Simulation summary

Q: What does r²SCAN give for Sr2LaMg2In2 in R-3m?
A: The net magnetisation per formula unit is 0.51 μB.

Task: estimate the GGA-PBEsol result for KMnF4 in P21/c.
Answer: net magnetisation per formula unit 4.00 μB

Q: What does PBEsol+SOC give for SmCoGe in P4/nmm (remark: other calculations of this phase find no net moment)?
A: The net magnetisation per formula unit is 6.01 μB.

Task: estimate the r²SCAN result for ThMnCo4 in P-6m2.
Answer: net magnetisation per formula unit 9.0 μB

Q: What does DFT-LDA give for D019 Fe3Ga in P63/mmc?
A: The net magnetisation per formula unit is 5.26 μB.

Task: estimate the r²SCAN result for Ir3AlBi2 in P-62m.
Answer: net magnetisation per formula unit 0.00 μB

Task: estimate the r2SCAN+rVV10 result for Hf4O in Cmce.
Answer: net magnetisation per formula unit 0.00 μB

Task: estimate the r²SCAN result for PdPt2Au in R-3m (remark: the magnetic order is undecided).
Answer: net magnetisation per formula unit 0.6 μB